Simulation summary

Crystal	Symmetry	Functional	Remark	Result
Nd3AcCu4O12	Im-3	r²SCAN	4f moments left out	largest atomic magnetic moment 0.70 μB; saturation magnetisation μ_0M_s 0.00 T; energy gain of the FM state over the most stable alternative spin configuration -80 meV per magnetic atom
rhombohedral Cr8Fe2NiCuS16	R3m, no. 160	r²SCAN	-	average volume of copper atoms by Bader partitioning 13.8 Å³; average volume of nickel atoms by Bader partitioning 13.4 Å³; average volume of iron atoms by Bader partitioning 12.4 Å³; average volume of chromium atoms by Bader partitioning 9.5 Å³; average volume of sulfur atoms by Bader partitioning 22.3 Å³